DFT results

We ran DFT-r2SCAN on CrHf4C2N3 (I4mm, #107) (remark: not the ground state) and found that its cell volume V is 229.0 Å³ and its number of formula units Z is 2. When Mn2CoCuSb2 (R3m) is calculated with DFT-r2SCAN, the unit-cell volume (hexagonal axes) is 314.1 Å³ and the number of atoms in the cell is 18. We ran DFT-r2SCAN on Ru2OsBe (P4/mmm) and found that its volume of the conventional unit cell (Z = 1) is 48.76 Å³. When SnZnSbAs (I212121, #24) is calculated with r²SCAN+rVV10, the unit cell volume is 447.2 Å³ and the number of formula units Z is 4.